Calculated properties

Within r²SCAN+rVV10, LiPbInBr4 (space group P21/m) is found to have a field gradient Vzz (In) of 3.55 ×10²¹ V/m², a field gradient's asymmetry (In) of 0.83, a quadrupole coupling size (In) of 66.3 MHz and a highest NQR line (In) of 10.4 MHz.
Within r²SCAN+U, Rb4TlCu3F12 (space group Im-3m) is found to have a field gradient Vzz (Rb) of 4.61 ×10²¹ V/m², a field gradient's asymmetry (Rb) of 0.00, a quadrupole coupling size (Rb) of 14.9 MHz, a highest NQR line (Rb) of 7.43 MHz, a field gradient Vzz (Tl) of 0.00 ×10²¹ V/m² and a field gradient Vzz (Cu) of 29.0 ×10²¹ V/m².
Within r2SCAN meta-GGA, SrAgAuGa2 (space group Imm2) is found to have a field gradient Vzz (Sr) of -2.56 ×10²¹ V/m², a field gradient's asymmetry (Sr) of 0.55, a quadrupole coupling size (Sr) of 18.9 MHz, a highest NQR line (Sr) of 3.07 MHz and a field gradient Vzz (Ag) of 6.27 ×10²¹ V/m².
Within r2SCAN meta-GGA, MnFe3 (space group I4/mmm) is found to have a field gradient Vzz (Mn) of 0.34 ×10²¹ V/m², a field gradient's asymmetry (Mn) of 0.00, a quadrupole coupling size (Mn) of 2.69 MHz and a highest NQR line (Mn) of 0.806 MHz.
Ca3Th2PuP6 (space group C2/m) was studied in r²SCAN+rVV10, where its field gradient Vzz (Th) equals 9.96 ×10²¹ V/m², its field gradient's asymmetry (Th) equals 0.04, its quadrupole coupling size (Th) equals 749 MHz and its highest NQR line (Th) equals 225 MHz.
RuPt4 (space group No. 87) was studied in r2SCAN meta-GGA, where its field gradient Vzz (Ru) equals -0.49 ×10²¹ V/m², its field gradient's asymmetry (Ru) equals 0.00, its quadrupole coupling size (Ru) equals 5.43 MHz and its highest NQR line (Ru) equals 1.63 MHz.
Within r2SCAN meta-GGA, La3Al3Sn2 (space group No. 63) is found to have a field gradient Vzz (Sn) of -9.73 ×10²¹ V/m² and a field gradient's asymmetry (Sn) of 0.60.
Ba2Pb(OH)6 (space group No. 148) was studied in r²SCAN+rVV10, where its field gradient Vzz (Ba) equals 8.34 ×10²¹ V/m², its field gradient's asymmetry (Ba) equals 0.00, its quadrupole coupling size (Ba) equals 47.6 MHz, its highest NQR line (Ba) equals 23.8 MHz, its field gradient Vzz (Pb) equals 7.64 ×10²¹ V/m² and its field gradient's asymmetry (Pb) equals 0.00.
Within r2SCAN meta-GGA, Y2GaSi2 (space group No. 127) is found to have a field gradient Vzz (Si) of -3.65 ×10²¹ V/m² and a field gradient's asymmetry (Si) of 0.30.
LaScNi2As2 (space group No. 164) was studied in r2SCAN meta-GGA, where its field gradient Vzz (La) equals -3.06 ×10²¹ V/m², its field gradient's asymmetry (La) equals 0.00, its quadrupole coupling size (La) equals 15.2 MHz, its highest NQR line (La) equals 3.26 MHz, its field gradient Vzz (Sc) equals 0.17 ×10²¹ V/m² and its field gradient's asymmetry (Sc) equals 0.00.
Ba2BiMnS5 (space group No. 36) was studied in r²SCAN+rVV10, where its field gradient Vzz (Bi) equals -30.9 ×10²¹ V/m², its field gradient's asymmetry (Bi) equals 0.02, its quadrupole coupling size (Bi) equals 315 MHz, its highest NQR line (Bi) equals 52.6 MHz, its field gradient Vzz (Mn) equals 8.52 ×10²¹ V/m² and its field gradient's asymmetry (Mn) equals 0.17.
Within r²SCAN+U, CsAcW2O7 (space group No. 123) is found to have a field gradient Vzz (W) of 9.06 ×10²¹ V/m² and a field gradient's asymmetry (W) of 0.00.
Ba3Au2Bi2 (space group No. 12) was studied in r²SCAN+rVV10, where its field gradient Vzz (Bi) equals 76.0 ×10²¹ V/m², its field gradient's asymmetry (Bi) equals 0.59, its quadrupole coupling size (Bi) equals 775 MHz and its highest NQR line (Bi) equals 126 MHz.
C6H8MnN2O4S (space group No. 63) was studied in r²SCAN+rVV10, where its field gradient Vzz (N) equals -6.75 ×10²¹ V/m², its field gradient's asymmetry (N) equals 0.32, its quadrupole coupling size (N) equals 3.33 MHz, its highest NQR line (N) equals 2.77 MHz, its field gradient Vzz (Mn) equals -1.97 ×10²¹ V/m² and its field gradient's asymmetry (Mn) equals 0.84.
Within r2SCAN meta-GGA, CuTaS2 (space group No. 194) is found to have a field gradient Vzz (Cu) of -9.08 ×10²¹ V/m², a field gradient's asymmetry (Cu) of 0.00, a quadrupole coupling size (Cu) of 48.3 MHz, a highest NQR line (Cu) of 24.1 MHz, a field gradient Vzz (Ta) of -10.9 ×10²¹ V/m² and a field gradient's asymmetry (Ta) of 0.00.
SmCo3B2 (space group No. 191) was studied in r2SCAN meta-GGA, where its field gradient Vzz (Co) equals -3.32 ×10²¹ V/m², its field gradient's asymmetry (Co) equals 0.95, its quadrupole coupling size (Co) equals 33.7 MHz, its highest NQR line (Co) equals 6.51 MHz, its field gradient Vzz (B) equals -0.15 ×10²¹ V/m² and its field gradient's asymmetry (B) equals 0.20.
Within r2SCAN meta-GGA, Cu5Sn (space group No. 12) is found to have a field gradient Vzz (Sn) of -3.10 ×10²¹ V/m² and a field gradient's asymmetry (Sn) of 0.69.
Within r2SCAN meta-GGA, CaBiGaO4 (space group Cmcm) is found to have a field gradient Vzz (Ca) of -3.14 ×10²¹ V/m², a field gradient's asymmetry (Ca) of 0.20, a quadrupole coupling size (Ca) of 3.10 MHz, a highest NQR line (Ca) of 0.661 MHz, a field gradient Vzz (Bi) of 29.9 ×10²¹ V/m² and a field gradient's asymmetry (Bi) of 0.61.
Sc3Mg2Pd (space group No. 65) was studied in r2SCAN meta-GGA, where its field gradient Vzz (Pd) equals -3.75 ×10²¹ V/m², its field gradient's asymmetry (Pd) equals 0.41, its quadrupole coupling size (Pd) equals 59.8 MHz and its highest NQR line (Pd) equals 17.4 MHz.
Within r2SCAN meta-GGA, Ba2Pd4ZnSb3 (space group No. 115) is found to have a field gradient Vzz (Ba) of 1.76 ×10²¹ V/m², a field gradient's asymmetry (Ba) of 0.67, a quadrupole coupling size (Ba) of 10.0 MHz, a highest NQR line (Ba) of 5.38 MHz, a field gradient Vzz (Zn) of 4.30 ×10²¹ V/m² and a field gradient's asymmetry (Zn) of 0.00.
Sc3Au2Al (space group No. 123) was studied in r2SCAN meta-GGA, where its field gradient Vzz (Al) equals -0.34 ×10²¹ V/m², its field gradient's asymmetry (Al) equals 0.00, its quadrupole coupling size (Al) equals 1.19 MHz and its highest NQR line (Al) equals 0.358 MHz.
Within r2SCAN meta-GGA, LaRu2Si2 (space group I4/mmm) is found to have a field gradient Vzz (La) of -19.7 ×10²¹ V/m², a field gradient's asymmetry (La) of 0.00, a quadrupole coupling size (La) of 98.3 MHz, a highest NQR line (La) of 21.1 MHz, a field gradient Vzz (Ru) of 5.79 ×10²¹ V/m² and a field gradient's asymmetry (Ru) of 0.00.
Within r2SCAN meta-GGA, Sr4Al3Si (space group No. 25) is found to have a field gradient Vzz (Si) of 1.13 ×10²¹ V/m² and a field gradient's asymmetry (Si) of 0.61.
alpha-Li4Zn(PO4)2 was studied in r2SCAN meta-GGA, where its field gradient Vzz (Zn) equals -1.17 ×10²¹ V/m², its field gradient's asymmetry (Zn) equals 0.58, its quadrupole coupling size (Zn) equals 3.45 MHz and its highest NQR line (Zn) equals 0.977 MHz.